When CaLaAg2 (P4/mmm) is calculated with DFT (r2SCAN), the ε′(633 nm) is -2.8 and the ε$_{2}$ at 633 nm is 9.7.
We ran DFT (r2SCAN) on Co$_{3}$Ta (R$\bar{3}$m, No. 166) and found that its ε′(633 nm) is 18 and its ε$_{2}$ at 633 nm is 33.
When BiSn$_{4}$Sb$_{5}$ (I4/mmm, No. 139) is calculated with r²SCAN+rVV10, the ε′(633 nm) is -38 and the ε$_{2}$ at 633 nm is 21.
When Am$_{2}$PbO$_{2}$ (I4/mmm, No. 139) is calculated with DFT (r2SCAN), the ε′(633 nm) is -4.6 and the ε$_{2}$ at 633 nm is 3.8.